Compound & Symmetry & Case & Method & Result \\
\hline
anti-K2NiF4-type Ca₄As₂O & - & p-type conduction & r2SCAN + SOC & 900 K Seebeck coefficient when doped to 1e+18 carriers per cubic centimeter 660 μV K⁻¹; 900 K Seebeck coefficient when doped to 1e+19 carriers per cubic centimeter 463 μV K⁻¹; 900 K Seebeck coefficient when doped to 1e+20 carriers per cubic centimeter 272 μV K⁻¹; 900 K Seebeck coefficient when doped to 1e+21 carriers per cubic centimeter 120 μV K⁻¹ \\
magnesium zinc nitride (Mg₂ZnN₂) & I4/mmm, No. 139 & - & r2SCAN & peak center of the strongest Raman line 739 cm⁻¹; percent of the area under the Raman spectrum due to the strongest band 90; scattering efficiency of the most intense Raman band 5000 ×10⁻⁹ per cm per sr; Raman efficiency summed over all modes 5500 ×10⁻⁹ per cm per sr; mean ε∞ 6.22 \\